Simulation summary

formula; space group; system; functional; remark; result
Ba2MnN3; No. 64; -; r2SCAN; -; energy separation to the next valence band of the same spin 0.00 eV
RuPdAlGa; No. 47; -; PBEsol; -; "minimum optical phonon frequency ω_min at the Γ point (imaginary modes negative) 129.8 cm⁻¹; electron-phonon coupling constant λ 0.200; mean free path l_e of conduction electrons at room temperature 25.80 nm"
LaTiNbIr2; I-4m2; -; r2SCAN; -; "shear modulus μ 46.7 GPa; Young's modulus 127 GPa; Poisson's ratio ν 0.36; ρ 10.7 g/cc; bulk modulus B 151 GPa; universal elastic anisotropy (A_U) 0.41"
Y2Pt6Al; No. 12; -0.75% isotropic strain within the (001) plane; r2SCAN; -; "mean density of states in a window of roughly ±0.2 eV centred on E_F 0.426 states/eV per atom; elastic strain energy 1.975 meV atom⁻¹; average in-plane normal stress (+ tensile, − compressive) -2.402 GPa"
CsTl2U3Se8; No. 8; -; r²SCAN+rVV10; -; V/N 35.8 Å³ per atom
MoAg; No. 51; -; PBEsol; without LO-TO splitting; ω_max(Γ) 207 cm⁻¹
Ba2MgIn2; No. 12; -; r2SCAN; -; enthalpy of formation -0.46 eV per atom
Ba2MnHfO6; No. 225; 300 K; r²SCAN+U; -; "Λ_median of heat-carrying phonons 71 nm; median group velocity of heat-carrying phonons 3.1 km/s; median relaxation time of heat-carrying phonons 18 ps"
IrNi on amorphous SiO2; -; -; r²SCAN with HSE06 band edges; "a learned potential made the glass; doubtful"; Schottky barrier to the valence band 4.627 eV
Sr3Ga; P4/mmm; -; r²SCAN+D3(BJ); -; computed bandgap 0.00 eV
BiSF; No. 62; electrons; r²SCAN with spin–orbit coupling; -; "absolute Seebeck coefficient S(T = 300 K) at doping level N = 1e+18 cm⁻³ -567 μV/K; absolute Seebeck coefficient S(T = 300 K) at doping level N = 1e+19 cm⁻³ -370 μV/K; absolute Seebeck coefficient S(T = 300 K) at doping level N = 1e+20 cm⁻³ -182 μV/K; absolute Seebeck coefficient S(T = 300 K) at doping level N = 1e+21 cm⁻³ -40 μV/K"
ThPu2C2; R-3m; -; r2SCAN; -; "Im ε_inter at ħω = 0.5 eV 50; Im ε_inter at ħω = 0.75 eV 31; Im ε_inter at ħω = 1 eV 23; Im ε_inter at ħω = 1.25 eV 24; Im ε_inter at ħω = 1.5 eV 22; Im ε_inter at ħω = 2 eV 17"
HfTi3P4; No. 156; -; r2SCAN; -; "spectral reflectance R(λ) at 450 nm 45 %; spectral reflectance R(λ) at 550 nm 47 %; spectral reflectance R(λ) at 633 nm 53 %; spectral reflectance R(λ) at 650 nm 54 %"
Ru2Sb3; No. 167; -; PBEsol; -; enthalpy of formation -0.11 eV per atom
UOs2Si2; I4/mmm; -; r2SCAN; -; "Fermi-level DOS projected onto U 6d orbitals (per eV per U atom) 0.34; Fermi-level DOS projected onto U 5f orbitals (per eV per U atom) 1.17; Fermi-level DOS projected onto Os 5d orbitals (per eV per Os atom) 0.57; Fermi-level DOS projected onto Si 3p orbitals (per eV per Si atom) 0.11"
LiYS2; No. 166; holes; r²SCAN with spin–orbit coupling; -; "peak relaxation-time-normalized power factor at room temperature 9.1 ×10¹⁰ W/(m K² s); peak relaxation-time-normalized power factor at 600 K 26 ×10¹⁰ W/(m K² s); peak relaxation-time-normalized power factor at 900 K 53 ×10¹⁰ W/(m K² s)"